Compound, Space group, Functional, CIE L*, Color coordinate a*, Colour coordinate b*, CIELAB chroma C*
orthorhombic La1 Ni1 Zn2, No. 63, r2SCAN, 80, -2, -1, 2